[DFT (r2SCAN)] Ca2Ru2O7 (space group No. 46), (010) facet, terminated by half a plane of O over half a plane of Ca2Ru2, half a plane of O and O: moment within spheres of topmost atoms (Ru) = 0.77 μB
[DFT (r2SCAN)] Y2Pt3Cu (space group No. 194): mean Bader charge (Y) = 1.71 e, mean Bader charge (Pt) = -1.13 e, mean Bader charge (Cu) = -0.02 e